Crystal  Symmetry  System  Functional  Result
ScCr2Co  Pmma  -  r²SCAN  maximum magnetic moment on an individual atom 2.85 μ_B; saturation magnetisation μ_0M_s 0.05 T; modulus of the electron spin polarization P(EF) 35 %
potassium hexabromoosmate(001)  C2/m, monoclinic  17.8-Å-thick slab  HSE12  calculated VBM–CBM gap 1.86 eV